Compound	Symmetry	Functional	Remark	Result
MgCdZn2Se4	P3m1	r²SCAN	-	unit cell volume 200.9 Å³; number of formula units Z 1
fcc Ru	-	PW91	-	unit cell volume (4 atoms) 55.29 Å³; volume per atom 13.82 Å³
hessite (Ag₂Te)	-	GGA-PBEsol	-	unit cell volume 261.9 Å³; number of formula units Z 4
YTaO4	I41md	SevenNet-0 (machine-learned potential)	-	unit cell volume 325.6 Å³; number of formula units Z 4
TiNiSi₂	P4/mmm	GGA-PBE	-	unit cell volume (4 atoms) 51.39 Å³; volume per atom 12.85 Å³
Cd₁₆InGe₈Si₈P₃₁	P1	r2SCANh	-	unit cell volume (64 atoms) 1407 Å³; volume per atom 21.99 Å³
VNiAs	Pnma	PET-MAD-S 1.6 (machine-learned potential)	-	unit cell volume 153.4 Å³; number of formula units Z 4
CaZnGe	P6₃/mmc	PET-MAD-S 1.6 (machine-learned potential)	-	unit cell volume (6 atoms) 129.5 Å³
vacancy-ordered double perovskite Rb2ZrCl6	Fm-3m	BLYP	-	unit cell volume 1202 Å³; number of formula units Z 4
Ruddlesden-Popper Ba2ZrO4	I4/mmm	r²SCAN	-	unit cell volume (Z = 2) 237.2 Å³
NaZrS2	R-3m	r²SCAN	-	unit cell volume (hexagonal axes, 12 atoms) 237.6 Å³
Sb2S2Se	R-3m	rev-vdW-DF2	-	unit cell volume (hexagonal axes) 384.3 Å³; number of atoms in the cell 15
ZnGaPS	Pmm2	HSE	-	unit cell volume 81.44 Å³; number of formula units Z 1
SnCdO₂	P4mm	PBE+D3	-	unit cell volume (Z = 1) 72.74 Å³
Ag₂O₃	Pn3̄m	r2SCAN+D3(BJ)	-	unit cell volume 125.3 Å³; number of formula units Z 2
1T-TaS₂	-	vdW-DF-cx	-	unit cell volume (3 atoms) 56.13 Å³
CaZnIn	P-62m	r²SCAN	-	unit cell volume 215.2 Å³; number of formula units Z 3; volume per atom 23.91 Å³
La4Sb3S	P2/c	r2SCAN+rVV10	-	unit cell volume 518.9 Å³; number of formula units Z 2
Hf₄AlC₂As	P6̄m2	MACE-MPA-0 (machine-learned potential)	-	unit cell volume 130.0 Å³; number of atoms in the cell 8
InAl2As2Sb	Cm	r²SCAN	-	unit cell volume (Z = 2) 319.9 Å³
Si₃O₅NH	Fmm2	r2SCAN+rVV10	-	unit cell volume (80 atoms) 1291 Å³; volume per atom 16.14 Å³
Sb₈Te₅S₇	Pm	PBE+D3(BJ)	-	unit cell volume 542.4 Å³; number of atoms in the cell 20
CdHg₃Te₄	R3m	HISS	-	unit cell volume (hexagonal axes) 830.3 Å³; number of formula units Z 3
MgHgSe₂	Pmn2₁	r²SCAN	-	unit cell volume 222.6 Å³; number of formula units Z 2
UCo₃	R3̄m	r²SCAN	-	unit cell volume (hexagonal axes) 497.2 Å³; number of formula units Z 9
EuAg₂Si₂	Fmmm	GGA-PBEsol	-	unit cell volume (20 atoms) 372.2 Å³
TiIrSi2	Pmc21	TPSS	-	unit cell volume (8 atoms) 112.3 Å³
La2GaFeO6	R-3	HISS	not the ground state	unit cell volume (hexagonal axes, 30 atoms) 354.0 Å³
Eu₃GeS₄Br₂	P31m	r2SCAN+rVV10	-	unit cell volume 287.7 Å³; number of atoms in the cell 10
Cr2CoP3	P63/mmc	r²SCAN	-	unit cell volume (12 atoms) 145.0 Å³; volume per atom 12.08 Å³
LaIr4PbB4	F222	r²SCAN	-	unit cell volume 609.6 Å³; number of formula units Z 4; volume per atom 15.24 Å³
BiCrF6	R-3	WC	doubtful: it relaxed to a cell whose proportions differ from the given one's by over 8%	unit cell volume (hexagonal axes) 342.5 Å³; number of formula units Z 3; volume per atom 14.27 Å³